Simulation summary

formula  symmetry  system  method  result
ScCo₂Ga  P4/mmm  -  r²SCAN  enthalpy of formation -0.3 eV atom⁻¹
Hf2BiN  P63/mmc  -  r²SCAN  volume per atom 18 Å3/atom
NiCr₂V₃(PO₄)₆  P1  -  r2SCAN+U  elastic stiffness constant C44 57.0 GPa; elastic stiffness constant C55 59.2 GPa; elastic stiffness constant C66 64.3 GPa; elastic stiffness constant C14 1.6 GPa; elastic stiffness constant C15 -5.0 GPa; elastic stiffness constant C16 -9.1 GPa
Ru3IrO8  Immm  Ir 4f core level, reference: iridium, in space group 225  r²SCAN  binding energy with respect to EF 61.45 eV; XPS chemical shift 0.65 eV; initial-state component of the XPS chemical shift 0.50 eV; screening correction to the initial-state core-level shift 0.15 eV
Hf₂Hg  I4/mmm  -  r2SCAN+rVV10  enthalpy of formation -0.2 eV atom⁻¹
Cr4Rh4Pt5  I4/m  -  r²SCAN  volume per atom 14 Å3/atom
calcium magnesium pyrophosphate  P-1  vacancy on the Ca sublattice  r2SCAN with HSE06 band edges  unpaired-spin count for q = -1 1; unpaired-spin count for q = -2 0.00
CoAuSn₄  P4/mmm  -  r²SCAN  enthalpy of formation 0.0 eV atom⁻¹